Calculated properties

| crystal | space group | functional | remark | result |
|---|---|---|---|---|
| Mn₂PCl | R3̄m | SevenNet-0 (machine-learned potential) | not the ground state | cell volume (hexagonal axes) 216.7 Å³; number of atoms in the cell 12; volume per atom 18.06 Å³ |
| TiTaB₃ | Cmcm | r2SCAN meta-GGA | - | unit cell volume (20 atoms) 192.4 Å³ |
| Ir2InAl | P4/mmm | r2SCAN meta-GGA | - | conventional cell volume (4 atoms) 60.44 Å³ |
| sodium iodate (NaIO₃) | Pnma | HSE06 hybrid DFT | - | unit cell volume (20 atoms) 304.9 Å³ |